With r2SCAN shifted to the HSE06 gap, we obtain for CuZnF5 (P21/c) a refractive index at long wavelengths of 1.80, an electronic permittivity of 3.25, a refractive index at 589 nm of 1.90, a birefringence at long wavelengths of 0.045, a birefringence at 589 nm of 0.057 and a Abbe number of 10. With HSE06, we obtain for N on O's site in rutile GeO2 (P42/mnm) (remark: the host may rearrange around N_O(+4)) a metastable transition level above valence band (+4/+3) of 0.45 eV and a metastable transition level below conduction band (+4/+3) of 3.29 eV. With r2SCAN+U+rVV10 shifted to the HSE06 gap, we obtain for CeFeI6 (P-31m) a refractive index at long wavelengths of 2.33, an electronic permittivity of 5.45, a refractive index at 589 nm of 2.84, a birefringence at long wavelengths of 0.193, a birefringence at 589 nm of 0.497 and an onset of direct absorption at 1 per μm of 1.77 eV. With r2SCAN+rVV10 with HSE06 band edges, we obtain for arsenic substituting for sulfur in beta-GaS an emission width at 300 K (electron capture at charge 0) of 0.28 eV. With r2SCAN, we obtain for the Ba-La-Zn compound BaLa2Zn6 (P6/mmm) a permittivity at 633 nm (ε1) of -7.7 and a permittivity at 633 nm (ε2) of 15. Calculations on PbSi7C2Ge6 (Imm2) with MACE-MPA-0 (machine-learned potential) yield a lowest optical phonon at the zone centre (negative if imaginary) of 36.14 cm⁻¹. Calculations on the La-Ir-Zn-Ga compound La2IrZn3Ga4 (P-4m2) with r2SCAN yield a mean Bader charge (La) of 1.50 e, a mean Bader charge (Ir) of -1.32 e, a mean Bader charge (Zn) of -0.26 e and a mean Bader charge (Ga) of -0.22 e. Calculations on the W 4f7/2 core level of hexagonal WSi2 with HSE06 yield a binding energy from the valence band top of 31.38 eV. Calculations on RbMnNpO6 (P312) with r2SCAN+U yield an energy above hull of 125 meV/atom and a density of 5.23 g/cm³. With r2SCAN+rVV10, we obtain for the strontium lanthanum copper selenide SrLaCuSe3 (Cmcm) a distance to the next valence band of 0.00 eV. With r2SCAN+D3(BJ), we obtain for Sn3S2Te4 (P3m1) (uniaxial strain ∥ [11-20]: +3%) a volume of 29 Å³ per atom. Calculations on the dysprosium nickel chloride Dy6NiCl10 (P-1) with r2SCAN+rVV10 yield a volume of 26 Å³ per atom. Calculations on PoSbBr (P3m1) with PET-MAD-S 1.6+D3(BJ) (machine-learned potential) yield a lowest optical phonon at the zone centre (negative if imaginary) of 62.18 cm⁻¹. With RPBE, we obtain for the Ag-Zn compound Ag3Zn (Cmce) (remark: relaxed again into space group I4/mmm, with a volume 8% larger than its try's) an adsorption energy of H by RPBE of 0.30 eV, an adsorption energy of OH by RPBE of 0.27 eV and an adsorption energy of H less that of OH by RPBE of 0.03 eV. Calculations on C26H20CoN10S2 (C2/m) with r2SCAN+rVV10 yield a mean phonon frequency (Co) of 197 cm-1, a mean phonon frequency (C) of 857 cm-1, a mean phonon frequency (N) of 745 cm-1, a mean phonon frequency (H) of 1643 cm-1 and a mean phonon frequency (S) of 205 cm-1. With r2SCAN, we obtain for the Rh-Au-Zn compound RhAuZn2 (P4/mmm) a volume of 14 Å³ per atom. Calculations on tin substituting for lead in lead oxide PbO2 (Pnma) (1 out of 8) with r2SCAN yield a lattice constant a of 8.062 Å, a lattice constant b of 3.488 Å, a lattice constant c of 5.596 Å, a mean distance from the doped site to its 7 nearest neighbours of 2.169 Å and a change in volume per atom of -1.607 %. Calculations on Ti5WC3 (P3m1) with MACE-MPA-0 (machine-learned potential) yield a volume of 13 Å³ per atom. With mBEEF, we obtain for the Mg-Cd-In-Bi compound MgCdInBi (Pmmm) (uniaxial strain ∥ [001]: -1.6%) a density of states within about 0.2 eV of the Fermi level of 0.385 states/eV per atom and a mean Fermi velocity of 9.810 10⁵ m/s. With r2SCAN with HSE06 band edges, we obtain for a scandium self-interstitial in Sc6TeO12 (R-3) (remark: further charges may be stable) a transition level above valence band (+3/+1) of 3.39 eV and a transition level below conduction band (+3/+1) of 2.01 eV. With r2SCAN, we obtain for MnAu8Zn6 (R-3) a largest spin moment within a sphere of 4.27 μB. Calculations on the titanium aluminum antimonide Ti5Al2Sb (I4/mcm) with r2SCAN yield a volume of 17 Å³ per atom. Calculations on CsRbMnF6 (F-43m) with r2SCAN+U yield an electron density of states mass of 6.0 m_e, an effective density of conduction states at 300 K of 3.7e+20 per cm³, a distance to the next conduction band of its spin of 0.08 eV, a distance to the conduction bottom of the other spin of 0.69 eV, a hole mass of 10 m_e and a hole density of states mass of 10 m_e. With r2SCAN, we obtain for the Sc-Zn-Sn compound Sc6Zn5Sn (Cmmm) a states at Fermi level with spin-orbit coupling of 0.77 per eV per atom.